DFT results

YAl3N4 (Cm) by r2SCAN+rVV10 => volume of the unit cell 194.6 Å³, number of atoms in the cell 16, volume per atom 12.16 Å³
half-Heusler LiCdP (F-43m) by HSE06 hybrid DFT => volume of the unit cell (Z = 4) 226.1 Å³
HfZr2Ti2O10 (R-3m) by MACE-MPA-0 (machine-learned potential) => volume of the unit cell (hexagonal axes) 473.5 Å³, number of atoms in the cell 45
Ag4AlGa3Te8 (C2) by r2SCAN meta-GGA => volume of the unit cell (32 atoms) 981.1 Å³, volume per atom 30.66 Å³
YCI (C2/m) by rev-vdW-DF2 => volume of the unit cell 292.3 Å³, number of atoms in the cell 12, volume per atom 24.36 Å³
MgAl2Se2Te2 (C2) by DFT-LDA => volume of the unit cell (14 atoms) 386.9 Å³, volume per atom 27.64 Å³
Ti3C2Al MAX phase by r2SCAN meta-GGA => volume of the unit cell (Z = 2) 152.3 Å³, volume per atom 12.69 Å³
KTlOsF6 (C2) by r2SCAN meta-GGA => volume of the unit cell (18 atoms) 355.7 Å³
ScIn2S4 (R-3m) by r2SCAN+rVV10 => volume of the unit cell (hexagonal axes) 504.6 Å³, number of formula units Z 3, volume per atom 24.03 Å³
Ti (Fm-3m) by CHGNet 0.3.0 (machine-learned potential) => volume of the unit cell 69.74 Å³, number of atoms in the cell 4, volume per atom 17.44 Å³
KNaTa2O6 (P4/mmm) by r2SCAN meta-GGA => volume of the unit cell (10 atoms) 124.9 Å³
HfTa2Zn3 (P4/mmm) by HSEsol => volume of the unit cell 96.92 Å³, number of formula units Z 1
BaCaTe2 (P4/mmm) by r2SCAN+SOC => volume of the unit cell 155.4 Å³, number of formula units Z 1
Hf3ZnAl3 (C2/m) by r2SCAN meta-GGA => volume of the unit cell 506.0 Å³, number of formula units Z 4, volume per atom 18.07 Å³
IrNiCu (I4mm) by r2SCAN meta-GGA => volume of the unit cell 73.20 Å³, number of formula units Z 2
perovskite-type RbNbO3 (Amm2) by r2SCAN+U => volume of the unit cell (Z = 2) 137.9 Å³
TlPuO3 (Fd-3m) by r2SCAN+U => volume of the unit cell (Z = 16) 1435 Å³, volume per atom 17.94 Å³
AuLiGa (F-43m) by MACE-MPA-0 (machine-learned potential) => volume of the unit cell 232.4 Å³, number of atoms in the cell 12
Ga2SbP3 (P3m1) by MACE-MPA-0 (machine-learned potential) => volume of the unit cell 295.1 Å³, number of atoms in the cell 12
TbAs (Fm-3m) by DFT (PBE) => volume of the unit cell 199.8 Å³, number of formula units Z 4
normal spinel MgAl2O4 by DFT (PBE) => volume of the unit cell 544.5 Å³, number of formula units Z 8
Al (Cmcm) by DFT (PBEsol) => volume of the unit cell (4 atoms) 69.33 Å³
Li2MnV(PO4)2 (P2_1/m) by r2SCAN meta-GGA => volume of the unit cell (Z = 2) 295.1 Å³
Rb3TeH (Pm-3m) by r2SCAN meta-GGA => volume of the unit cell 176.4 Å³, number of atoms in the cell 5